{"compound": "CrGeO4", "space_group": "Cmmm", "method": "r2SCAN+U", "net spin moment [μB/atom]": 0.33}